Computed values

Crystal	Theory	Remark	Result
junction between barium zirconate and lead hafnate, strained to BaZrO3 (001)	a dielectric-dependent hybrid + SOC	-	valence band offset of BaZrO3 with respect to PbHfO3 -0.893 eV; theoretical Eg(BaZrO3) 5.163 eV; theoretical Eg(PbHfO3) 2.972 eV
junction between Ba0.5Sr0.5Sn0.25Ti0.75O3 and lead titanate, strained to PbTiO3 (001)	a dielectric-dependent hybrid + SOC	-	valence band offset of Ba0.5Sr0.5Sn0.25Ti0.75O3 with respect to PbTiO3 -1.078 eV; theoretical Eg(Ba0.5Sr0.5Sn0.25Ti0.75O3) 3.632 eV; theoretical Eg(PbTiO3) 2.467 eV
junction between AlP1−xSbx (x = 0.75) and GaAs1−xSbx (x = 0.875), strained to GaSb (001)	HSE06 + SOC	-	valence band offset of AlP0.25Sb0.75 with respect to GaAs0.125Sb0.875 -0.507 eV; theoretical Eg(AlP0.25Sb0.75) 1.188 eV; theoretical Eg(GaAs0.125Sb0.875) 0.438 eV
junction between InAs1−xPx (x = 0.5625) and GaP1−xSbx (x = 0.6875), strained to InP (001)	HSE06 + SOC	-	valence band offset of InAs0.4375P0.5625 with respect to GaP0.3125Sb0.6875 -0.601 eV; theoretical Eg(InAs0.4375P0.5625) 0.896 eV
junction between β-AlInxGa1−xO3 (x = 0.25) and β-(AlxGa1−x)2O3 (x = 0.625), strained to β-Al1.25Ga0.75O3 (−201)	a dielectric-dependent hybrid + SOC	this method failed a lab check: barrier for holes	valence band offset of β-AlIn0.25Ga0.75O3 with respect to β-Al1.25Ga0.75O3 0.330 eV
junction between GaAs0.75P0.1875Sb0.0625 and germanium, strained to Ge (110)	HSE06 + SOC	-	valence band offset of GaAs0.75P0.1875Sb0.0625 with respect to Ge -0.559 eV; theoretical Eg(GaAs0.75P0.1875Sb0.0625) 1.327 eV; theoretical Eg(Ge) 0.716 eV
junction between Sr0.5Pb0.5Hf0.75Sn0.25O3 and BaxPb1−xZrO3 (x = 0.5), strained to Sr0.5Pb0.5Hf0.75Sn0.25O3 (001)	a dielectric-dependent hybrid + SOC	-	valence band offset of Sr0.5Pb0.5Hf0.75Sn0.25O3 with respect to Ba0.5Pb0.5ZrO3 0.068 eV; theoretical Eg(Sr0.5Pb0.5Hf0.75Sn0.25O3) 4.365 eV; theoretical Eg(Ba0.5Pb0.5ZrO3) 4.189 eV
junction between barium titanate and potassium niobate, strained to KNbO3 (001)	a dielectric-dependent hybrid + SOC	-	valence band offset of BaTiO3 with respect to KNbO3 0.143 eV; theoretical Eg(BaTiO3) 3.184 eV; theoretical Eg(KNbO3) 2.889 eV